Calculated properties

Compound  Space group  Method  Vibrational frequency with the highest IR intensity [cm-1]  Integrated IR intensity (strongest peak) [km/mol]  Total intensity of the IR-active modes [km/mol]  Maximum polar-mode LO frequency ω_LO [cm-1]
Sr₄BiO₁₃P₃  P2₁/m  r2SCAN meta-GGA  954  1975  13680  1130
Cu2MnSiS4  Pmn21  r²SCAN and PBEsol+U  490  527  2216  533
MnBiSbO₆  P3̄1c  r²SCAN+U and PBEsol+U  450  3547  9892  669
CoCs₂I₄  Pnma  r²SCAN+U+rVV10 and HSE06  210  71.8  323  219
SrCuSeF  P4/nmm  r2SCAN meta-GGA  233  302  915  381
Na₂C₃O₂  C2/c  r2SCAN meta-GGA  1576  968  2619  2070
MoLa₃O₆  R3̄  r²SCAN+U and HSE06  303  1492  8875  586
NaTi2(PO4)3  R-3c  r2SCAN meta-GGA  993  6293  28141  1247